Simulation summary

Calculations on niobium aluminum boride (Nb7AlB6) in C2 (middle pair) with PET-MAD-S 1.6 (machine-learned potential) yield a pair interaction energy (negative = attractive) of -0.395 eV.